DFT results

Ca3LaTe4 (space group Pm-3m)
functional: r²SCAN
average volume per atom: 32.9 A^3/atom

Cu3ZnW4O16 (space group P1)
functional: r²SCAN
logarithmic volume derivative of the magnetic moment: 0.13
K: 98.0 GPa

NiRh2In3 (space group P-3m1)
functional: r²SCAN
average volume per atom: 16.1 A^3/atom

MgPd5P (space group P4/mmm)
functional: r²SCAN
hyperbolic bandwidth: 0.00 eV
average interband ε₂ between 800 and 2500 nm: 33

Ni2Mo (space group P63/mmc)
functional: SevenNet-0 (machine-learned potential)
ΔHf: -0.14 eV/atom

barium manganese carbonate (BaMn(CO3)2) (space group R-3)
functional: r²SCAN+U
maximum sphere-projected spin moment: 4.27 μB

GeSnPAs (space group I212121)
functional: PBEsol
computed VBM–CBM gap: 0.00 eV

RbSrDyCl6 (space group P-31c)
functional: r²SCAN+rVV10
remark: 4f levels left out
computed VBM–CBM gap: 6.03 eV

PdPt2Sb2 (space group R-3m)
functional: HSE06
computed VBM–CBM gap: 0.00 eV

GaN, Zr migration by the interstitial mechanism, wurtzite, charge +4
functional: RPA+ on r²SCAN's orbitals
remark: In r2SCAN a form with the displaced host atom further from the guest, or the host further rearranged, lies up to 0.2 eV below the lowest compact form; this method missed its lab check
migration barrier in the (0 0 1) plane: 1.54 eV

Rb3KMg2Sn2 (space group Pm)
functional: r²SCAN
average volume per atom: 42.3 A^3/atom

IrPdB (space group Fdd2)
functional: r²SCAN
shear elastic modulus: 77 GPa
Young's modulus: 209 GPa

Sr2BiNbO6 (space group P4mm)
functional: r²SCAN
ΔE_hull: 120 meV/atom
atomisation energy per atom: 5.55 eV/atom
volumetric mass density: 5.84 g/cm3
DFT+SOC formation energy: -2.564 eV/atom

WN (space group Fm-3m)
functional: HSE06
density of electronic states g(E) within roughly 0.2 eV on either side of the Fermi level: 0.528 states/eV per atom
average electron speed at the Fermi level: 9.978 10⁵ m/s

FeNi3P2 (space group Ibam)
functional: r²SCAN
C44: 44.2 GPa
C55: 66.6 GPa
C66: 58.1 GPa

hexagonal LiPd(10-10)/cubic LaAlO3(110), fit 2
functional: r²SCAN+rVV10
minimum interfacial distance: 1.87 Å